First-principles data

* La5Al3Ti3O18 (C2/m): DFT-HSE06 volume of the conventional unit cell 1343 Å³, number of formula units Z 4
* ReTi$_8$ (I4/mmm): DFT-HSE06 cell volume V (18 atoms) 302.8 Å³
* SrBi2Al2O7 (I4/mmm): r2SCANh volume of the unit cell (24 atoms) 278.9 Å³
* AsGaPt$_5$ (P4/mmm): OFR2 unit cell volume (7 atoms) 109.2 Å³
* AsPTh$_2$ (P4/mmm): DFT-r2SCAN unit cell volume 93.80 Å³, number of atoms in the cell 4
* CoGeMnRh (F$\bar{4}$3m): DFT-r2SCAN unit cell volume (16 atoms) 204.8 Å³
* AsCaLi (P4/nmm): DFT-r2SCAN cell volume 124.2 Å³, number of atoms in the cell 6
* Mg$_2$SSe (F$\bar{4}$3m): PET-OMAD-S+D3(BJ) (machine-learned potential) volume of the conventional unit cell 1505 Å³, number of formula units Z 16
* 18R-zinc monosulfide: Stillinger-Weber (force field) conventional cell volume (hexagonal axes) 711.0 Å³, number of atoms in the cell 36
* GeMo$_2$Nb$_4$Si$_3$ (Amm2): DFT-PBEsol volume of the conventional unit cell 305.9 Å³, number of formula units Z 2
* AlZr$_3$ (Pm$\bar{3}$m): EAM (force field) unit cell volume (4 atoms) 89.52 Å³
* Ag$_2$S$_3$SnTeZn (Cm): MACE-MPA-0 (machine-learned potential) unit cell volume 410.0 Å³, number of formula units Z 2, volume per atom 25.62 Å³